We ran r²SCAN on La2NiPdGe4 (lanthanum nickel palladium germanide) (space group #38) and found that its main component V_zz of the EFG tensor at Ni is 1.66 ×10²¹ V/m², its asymmetry parameter of the electric field gradient at Ni is 0.86, its absolute value of the nuclear quadrupole coupling constant of nickel is 6.51 MHz and its maximum nickel nuclear quadrupole resonance (NQR) frequency is 3.64 MHz.

When SrAg(SO4)2 (space group #2) is calculated with r²SCAN, the main component V_zz of the EFG tensor at Ag is -14.3 ×10²¹ V/m², the asymmetry parameter of the electric field gradient at Ag is 0.27, the main component V_zz of the EFG tensor at Sr is -3.13 ×10²¹ V/m², the asymmetry parameter of the electric field gradient at Sr is 0.33, the absolute value of the nuclear quadrupole coupling constant of strontium is 23.1 MHz and the maximum strontium nuclear quadrupole resonance (NQR) frequency is 3.81 MHz.